crystal, space group, method, result
Eu2Mo4O15, P-1, HSE06, calculated band gap E_g 2.9 eV
ordered Mg0.25Zn0.75WO4, P2, r²SCAN, Pugh ratio (K/G) 2.70; longitudinal wave speed c_L 5.55 km/s; shear wave velocity 2.76 km/s; Debye sound velocity v_D 3.10 km/s; Debye temperature (Θ_D) 416 K; minimum lattice thermal conductivity 1.2 W/(m K)
P42/mnm TaO2(100) grown on P-3m1 SrMg2As2(0001), -, r2SCAN+rVV10, shortest interatomic distance across the interface 1.97 Å; interfacial dipole 1.16 eV
VNi2/c-BN(001), -, r²SCAN, areal energy density of the interface 3.64 J/m2